Simulation summary

According to r²SCAN+rVV10 shifted to the HSE06 gap, rhombohedral Rb3Sc3HfS8 (space group R-3m, #166) has a calculated offset of the absorption onset above the band gap of 0.89 eV, a direct absorption onset at α = 10 μm⁻¹ of 3.47 eV, a direct optical absorption coefficient α at λ = 589 nm of 0.00 per μm and a maximum theoretical PV efficiency for a 0.5-micrometer-thick absorber (direct absorption only) of 3.3 %.

At the r²SCAN with HSE06 band edges level, Fe on Cu's site in CuGaOS (space group P21/c) shows a (+/0) level relative to the valence band maximum of 1.06 eV.

According to r2SCAN, tetragonal La2Cu2O2TeSe (space group P4mm, #99) has an E_above_hull of 9 meV/atom, a cohesive energy (E_coh) of 5.41 eV per atom, a density of 6.92 g/cc and a formation energy with SOC of -2.146 eV per atom.

According to r2SCAN, monoclinic Sr3Ir4Ga2 (space group C2/m, #12) (remark: metallic, and in good metals electrons carry most of the heat) has a K/G of 2.69, a longitudinal sound velocity of 3.78 km s⁻¹, a transverse speed of sound of 1.89 km s⁻¹, an average sound velocity of 2.12 km s⁻¹, a Debye temperature of 223 K and a minimum phonon thermal conductivity of 0.52 W m-1 K-1.

At the r2SCAN level, rhombohedral Ti5C3As2 (space group R-3m, #166) shows a line resistivity at 8 nm linewidth and 300 K (square cross-section, r2SCAN with any spin-orbit coupling correction) of 63.4 μΩ cm, an electron transport relaxation time τtr at 300 K (Drude model, r2SCAN, incl. any SOC correction) of 7.1 fs, a phonon-limited resistivity at 77 K from the Ziman formula (r2SCAN, including any spin-orbit correction) of 4.45 μΩ cm, a plasma frequency (r2SCAN, with any SOC correction) of 3.70 eV, a r2SCAN phonon-limited temperature coefficient of resistivity α at 300 K with any correction for spin-orbit coupling of 0.431 % per K and a resistivity anisotropy ρ_max/ρ_min (r2SCAN, with any spin-orbit correction) of 1.02.

At the r²SCAN+U shifted to the HSE06 gap level, tetragonal La4NiAl3O12 (space group I4/mmm, #139) shows a refractive index for 589 nm light polarised normal to the c axis of 2.16 and a refractive index along the c axis at 589 nm of 2.30.

According to r2SCAN, rhombohedral Mg2Cr3TiS8 (space group R-3m, #166) (at T = 600 K) has a single-grain lattice thermal conductivity κl (a axis, 100 nm grain) of 3.9 W m-1 K-1, a κL along b in a single 100 nm grain of 3.9 W m-1 K-1 and a lattice thermal conductivity along the c axis within a single 100 nm grain of 3.6 W m-1 K-1.

At the HSE06 level, tetragonal SrNi2In2 (space group I4/mmm, #139) shows an elastic stiffness c33 of 92.44 GPa, an elastic stiffness c44 of 29.09 GPa, an isotropic Poisson ratio (VRH) of 0.347, a longitudinal sound speed in the polycrystalline material of 3.822 km s⁻¹, a polycrystalline transverse sound velocity of 1.848 km s⁻¹ and an elastic-constant Debye temperature TD of 224.1 K.

At the r²SCAN shifted to the HSE06 gap level, tetragonal Tl2CuF4 (space group I4/mmm, #139) shows a n(0) of 1.78, an ε_inf of 3.15, a real part of the complex refractive index at 589 nm of 1.81, an optical birefringence (λ → ∞) of 0.005, an optical anisotropy Δn (589 nm) of 0.004 and an Abbe value of 34.

According to PBEsol, monoclinic LuNbSe4 (space group P2/c, #13) has a heat of formation of -1.03 eV per atom.

At the r²SCAN+U+rVV10 level, monoclinic NH4V(NH3)O(PO4) (space group P21, #4) shows a per-atom electron population of the occupied N(2p) states of 4.3, a mean energy of the filled nitrogen 2p states measured from the valence band edge of -7.05 eV, a per-atom electron population of the occupied H(1s) states of 0.5 and a mean energy of the filled hydrogen 1s states measured from the valence band edge of -7.94 eV.

According to r2SCAN, rhombohedral CdCr2VO6 (space group R3, #146) (R3-ordered, unlike-pair fraction 100%) has a magnetic moment per atom of 0.70 μB/atom.

At the r²SCAN+rVV10 level, monoclinic PbCeAg2Cl8 (space group P2/m, #10) shows a shortest Ag–Cl distance of 2.64 angstrom, a shortest Ce–Cl distance of 2.64 angstrom and a shortest Pb–Cl distance of 2.78 angstrom.

According to r2SCAN, monoclinic Mn2Pd3Cu2 (space group C2/m, #12) has an elastic modulus c46 of 2.8 GPa.

At the r2SCAN level, trigonal HfZrN (space group P3m1, #156) shows a heat of formation of -1.35 eV per atom.

According to r²SCAN+rVV10 and r²SCAN, trigonal BiTeI (space group P3m1, #156) has an electron Fröhlich parameter αe of 0.999, a polaronic binding energy of a conduction electron of 13 meV, an electron polaron mass of 0.40 m₀, an αh of 1.71, a polaron binding energy Ep (holes) of 23 meV and an average longitudinal optical (LO) phonon energy of 13 meV.

According to r²SCAN with spin–orbit coupling, BaYCuS3 (space group Cmcm) has an undoped electrical conductivity over relaxation time along the a axis at 900 K of 0.0018 ×10¹⁸ per Ω m s, a σb/τ (undoped, 900 K) of 0.00071 ×10¹⁸ per Ω m s and an undoped electrical conductivity over relaxation time along the c axis at 900 K of 0.00070 ×10¹⁸ per Ω m s.

According to r2SCAN, orthorhombic LaMgPdZn2 (space group Imm2, #44) has a mean Bader basin volume V_Bader of La of 23.1 Å^3, a mean Bader basin volume V_Bader of Mg of 7.1 Å^3, a mean Bader basin volume V_Bader of Pd of 27.2 Å^3 and a mean Bader basin volume V_Bader of Zn of 22.8 Å^3.

At the r2SCAN level, Pb3ZrTiSnO9 (space group Cm) (-0.5% biaxial strain in the (010) plane) shows a d_max from Sn to its first coordination shell of 2.104 angstrom and a lattice strain perpendicular to the (010) planes of 0.334 %.

According to G0W0@r²SCAN (with r²SCAN's spin-orbit coupling added), Mg3MoO6 (space group R3) has a calculated spin-orbit-corrected G0W0 minimum direct gap of 4.64 eV and a lowest direct bandgap relative to the fundamental bandgap (one-shot GW with spin-orbit interaction) of 0.16 eV.

At the GAM level, Mg substituting for Zn (site 1 of 3) in Hg2Zn3Se3Te2 (space group Cm) (1 in 9) (remark: doubtful: it includes the strain energy of another functional's geometry) shows a substitution energy of -0.29 eV.

According to r²SCAN with spin–orbit coupling, electrons as charge carriers in orthorhombic CaTi2O5 (space group Pbam, #55) has an absolute Seebeck coefficient S(T = 600 K) at doping level N = 1e+18 cm⁻³ of -757 uV/K, an absolute Seebeck coefficient S(T = 600 K) at doping level N = 1e+19 cm⁻³ of -559 uV/K, an absolute Seebeck coefficient S(T = 600 K) at doping level N = 1e+20 cm⁻³ of -361 uV/K and an absolute Seebeck coefficient S(T = 600 K) at doping level N = 1e+21 cm⁻³ of -164 uV/K.

At the r2SCAN level, monoclinic TlAsSe2 (space group P21/c, #14) shows a magnetic moment per atom of 0.00 μB/atom.

According to rev-vdW-DF2, ZrSn3Se8 (space group P-3m1) has a cell volume per atom of 26.1 A^3/atom.